First-principles data

At the r2SCAN level, Ag6(AsF6)F6 [R-3] shows an isochoric heat capacity (50 K) of 167 J/(mol K), an isochoric heat capacity (100 K) of 272 J/(mol K), an isochoric heat capacity (200 K) of 376 J/(mol K), an isochoric heat capacity (298 K) of 418 J/(mol K), an isochoric heat capacity (600 K) of 458 J/(mol K) and an isochoric heat capacity (1000 K) of 467 J/(mol K).
At the r2SCAN level, PbAl₂S₄ [Cccm, no. 66] shows an isochoric heat capacity (50 K) of 45.5 J/(mol K), an isochoric heat capacity (100 K) of 86.1 J/(mol K), an isochoric heat capacity (200 K) of 132.3 J/(mol K), an isochoric heat capacity (298 K) of 151.9 J/(mol K), an isochoric heat capacity (600 K) of 168.0 J/(mol K) and an isochoric heat capacity (1000 K) of 172.2 J/(mol K).
At the r2SCAN level, Rb₂Cu(H₂P₂O₇)₂·2H₂O [P-1, no. 2] shows an isochoric heat capacity (50 K) of 112 J/(mol K), an isochoric heat capacity (100 K) of 211 J/(mol K), an isochoric heat capacity (200 K) of 341 J/(mol K), an isochoric heat capacity (298 K) of 434 J/(mol K), an isochoric heat capacity (600 K) of 589 J/(mol K) and an isochoric heat capacity (1000 K) of 673 J/(mol K).
According to r2SCAN, LaAs₂P [Pm, no. 6] has an isochoric heat capacity (50 K) of 32.4 J/(mol K), an isochoric heat capacity (100 K) of 65.2 J/(mol K), an isochoric heat capacity (200 K) of 87.6 J/(mol K), an isochoric heat capacity (298 K) of 93.6 J/(mol K), an isochoric heat capacity (600 K) of 98.4 J/(mol K) and an isochoric heat capacity (1000 K) of 99.2 J/(mol K).